Computed values

crystal	space group	functional	result
monoclinic TiVGe$_4$	C2/m, #12	r2SCAN+SOC	unit cell volume 183.1 Å³; number of formula units Z 2
Ti3SnC2	P63/mmc	DFT (LDA)	unit cell volume (Z = 2) 151.8 Å³
GdCuO3	Pnma	MACE-MPA-0 (machine-learned potential)	unit cell volume (Z = 4) 243.8 Å³
tetragonal BaCsPoF	P4/nmm, #129	DFT-r2SCAN	unit cell volume 286.8 Å³; number of atoms in the cell 8
trigonal Al$_2$GaBAs$_4$	P3m1, #156	DFT-r2SCAN	unit cell volume (Z = 1) 164.8 Å³; volume per atom 20.60 Å³
hexagonal InMgGd	P$\bar{6}$2m, #189	DFT-r2SCAN	unit cell volume (Z = 3) 233.5 Å³; volume per atom 25.95 Å³
tetragonal Rh$_2$LaCa	P4/mmm, #123	DFT-r2SCAN	unit cell volume (4 atoms) 84.20 Å³
tetragonal Ni$_{14}$CrGe	P4/mmm, #123	DFT-r2SCAN	unit cell volume 173.1 Å³; number of formula units Z 1; volume per atom 10.82 Å³
rhombohedral B$_2$AsSb	R3m, #160	BEEF-vdW	unit cell volume (hexagonal axes, Z = 6) 391.7 Å³; volume per atom 16.32 Å³
triclinic C$_{36}$H$_{42}$O$_2$	P$\bar{1}$, #2	r2SCAN+rVV10	unit cell volume 634.4 Å³; number of formula units Z 1
orthorhombic Zr$_2$PbCaO$_6$	Amm2, #38	DFT-PBEsol	unit cell volume (Z = 2) 275.1 Å³
monoclinic ordered Sc$_{0.6}$Al$_{0.4}$N	C2/m, #12	DFT-PBEsol	unit cell volume (20 atoms) 201.8 Å³; volume per atom 10.09 Å³
tetragonal SiCO$_4$	P4/nbm, #125	SevenNet-l3i5 (machine-learned potential)	unit cell volume (Z = 2) 86.57 Å³
SrMn2N3	Cmcm	DFT-r2SCAN	unit cell volume 331.4 Å³; number of atoms in the cell 24
cubic AgIrHfSc	F$\bar{4}$3m, #216	MACE-MPA-0 (machine-learned potential)	unit cell volume 293.9 Å³; number of formula units Z 4
Fe2Ga5Al	C2/m	r2SCAN+rVV10	unit cell volume 490.6 Å³; number of formula units Z 4